Crystal & Symmetry & Case & Theory & Remark & Result & expt. \\
\hline
Ge in place of Ga at the interface of Pd(001) on GaN(0001) & - & 0.71×10¹⁴ per cm² & r²SCAN & the reference site may not be converged; an idealized interface; this method failed its lab check on Si and Ge & dopant energy at the interface relative to that in bulk GaN -1.29 eV & - \\
Cd$_3$Ca$_2$O$_5$ & C2/m & - & r2SCAN shifted to the HSE06 gap & - & refractive index in the long-wavelength limit 2.07; high-frequency dielectric constant ε$_∞$ 4.29; n at 589 nm 2.15; static electronic birefringence 0.010; Δn at 589 nm 0.012; photon energy hν at the 1 per micron onset of direct absorption 3.23 eV & - \\
PtMgSi & Pnma & - & r²SCAN & - & abs. cross section per particle volume (small sphere in water, 400–700 nm) 22 μm²/μm³; abs. cross section per particle volume (small sphere in water, 700–1350 nm) 4.3 μm²/μm³ & - \\
OsCs$_2$O$_2$F$_4$ & I4/mmm & - & r²SCAN & - & magnitude of the O quadrupole coupling constant 4.93 MHz; highest O NQR frequency 1.48 MHz; principal component of the electric field gradient at the fluorine site 15.5 ×10²¹ V/m²; η of the EFG at F 0.18 & - \\
ZrSrO$_3$ & Cmcm & - & r²SCAN & - & enthalpy of formation -3.58 eV/atom & ZrSrO3 (Pnma): formation enthalpy -1778.2 kJ/mol (298 K) \\
Mo$_3$HfO$_6$ & C2/m & - & r²SCAN & - & total magnetic moment per atom 0.00 μB per atom & - \\
CuFrCl$_2$ & Cmcm & - & r2SCAN+rVV10 & - & effective electron mass in the a direction 0.26 m_e; effective mass of electrons along the crystallographic b axis 0.33 m_e; electron effective mass along c 0.43 m_e & - \\
MnCuZn6 & P4/mmm & - & r²SCAN & - & total magnetic moment per atom 0.43 μB per atom & - \\
Cu$_3$SiO$_4$ (111) & I-42m & outermost layer O, subsurface O & r²SCAN & - & work function 7.12 eV & - \\
PrCoSn2 & P21/m & (100) surface & r²SCAN & on (100), N next to Pr, H to Pr and Sn & NH$_3$ dissociation barrier starting from the gas-phase molecule at the r2SCAN level 0.21 eV; dissociation barrier of adsorbed NH$_3$ (r2SCAN) 1.09 eV; r²SCAN transition state energy for dissociative chemisorption of NH$_3$ 0.21 eV; r2SCAN final-state (FS) energy of NH$_3$ split into neighbouring adsorbates -0.66 eV & - \\
Sr4SbAs & P4/mmm & 121Sb Mössbauer spectrum & r2SCAN+rVV10 & - & antimony isomer shift referenced to InSb 1.54 mm/s; quadrupolar coupling constant at the Sb nucleus -0.09 mm/s; principal component of the electric field gradient at the antimony site 0.21 ×10²¹ V/m²; η of the EFG at Sb 0.00 & - \\
trigonal MgBe$_2$N$_2$(10-11)/tetragonal Ba$_3$In$_2$O$_6$(001) heterojunction & - & - & r2SCAN+rVV10 with HSE06 band edges & - & valence band lineup (film measured from the substrate) 1.62 eV; conduction band lineup (film measured from the substrate) 4.93 eV & - \\
SnHg$_2$Cs$_2$Cl$_4$ & I4/mmm & - & r2SCAN+rVV10 & - & reflectance (λ = 450 nm) 19 %; reflectance (λ = 550 nm) 41 %; reflectance (λ = 633 nm) 42 %; reflectance (λ = 650 nm) 42 % & - \\
Cu$_3$Au & I4/mmm & - & r²SCAN & - & a 3.739 Å; cell parameter along the c axis 7.464 Å & - \\
breyite (CaSiO3) & P-1 & Ca vacancy, site 2i at 0.41 0.77 0.35 & HSE06 & - & ZPL position for electron capture by a center of charge -1 5.11 eV; reorganization energy for electron capture by the q = -1 defect 1.49 eV; ⟨ħω⟩ (e⁻ capture, initial q = -1) 83 meV; lower limit of the Huang-Rhys parameter for electron capture at q = -1 18.0; configuration-coordinate crossing-point barrier for electron capture by the -1 charge state 2.21 eV; PL band maximum ħω_max for radiative capture of a CBM electron in charge state -1 3.63 eV & - \\
GaAlSrB$_2$O$_7$ & R3 & - & HSE06 & - & a 4.919 Å; cell parameter along the c axis 24.59 Å; calculated density 3.074 g/cm³; average nearest-neighbour interatomic distance 1.548 Å; minimum distance from B to its nearest neighbors 1.369 Å; maximum distance from B to its first-shell neighbors 1.370 Å & - \\